{"compound": "Al4As2InP3", "space_group": "I-4m2", "method": "DFT-PBEsol", "lowest optical phonon at the zone centre (negative if imaginary) [cm⁻¹]": 53.28}
{"compound": "cubic Ba2CaO6W", "method": "DFT-r2SCAN", "energy above hull [meV/atom]": 0.0, "cohesive energy [eV/atom]": 6.19, "density [g/cm³]": 6.65, "formation energy with spin-orbit coupling [eV/atom]": -3.066}
{"compound": "YCuS2", "space_group": "P212121", "system": "(001) surface, ending in S over YCu, from the bulk band edges", "method": "DFT-r2SCAN", "surface ionization energy [eV]": 5.66}
{"compound": "AgCs2NbS4", "space_group": "Fddd", "method": "r²SCAN+rVV10", "rms displacement at 298 K (Cs, a) [Å]": 0.197, "rms displacement at 298 K (Cs, b) [Å]": 0.178, "rms displacement at 298 K (Cs, c) [Å]": 0.160, "rms displacement at 298 K (Ag, a) [Å]": 0.108, "rms displacement at 298 K (Ag, b) [Å]": 0.182, "rms displacement at 298 K (Ag, c) [Å]": 0.222}
{"compound": "Cu3Ge", "space_group": "Pm-3m", "method": "DFT-r2SCAN", "shear modulus [GPa]": 50.7, "Young's modulus [GPa]": 136, "Poisson ratio": 0.34, "density [g/cm³]": 8.82, "hydrostatic bulk modulus [GPa]": 144, "universal anisotropy index": 0.27}
{"compound": "ML phosphorene on a Ti2CCl2 electrode", "method": "r²SCAN+rVV10 with HSE06 band edges", "remark": "this method failed a lab check: a barrier's change between two contacts, against spectra", "electron barrier [eV]": 0.815, "hole barrier [eV]": 0.702}
{"compound": "SbSe3V", "space_group": "Pnma", "method": "r²SCAN+rVV10", "energy above hull [meV/atom]": 0.0, "cohesive energy [eV/atom]": 3.83, "density [g/cm³]": 5.72, "formation energy with spin-orbit coupling [eV/atom]": -0.654}
{"compound": "Cd3Pt2Au", "space_group": "P4/mmm", "method": "DFT-r2SCAN", "volume [Å³/atom]": 17.6}